| formula | symmetry | method | result |
|---|---|---|---|
| Au2InGaO4 | Pmma, #51 | r²SCAN+D3(BJ)-ATM | unit cell volume 212.0 Å³; number of atoms in the cell 16 |
| Rb2ZrBr5Cl | I4mm, #107 | SevenNet-0 (machine-learned potential) | unit cell volume 650.1 Å³; number of formula units Z 2 |
| YNpN2 | P4/nmm, #129 | DFT-r2SCAN | unit cell volume (Z = 2) 119.4 Å³ |
| C15b ZrCu5 | - | DFT-r2SCAN | unit cell volume 317.8 Å³; number of atoms in the cell 24; volume per atom 13.24 Å³ |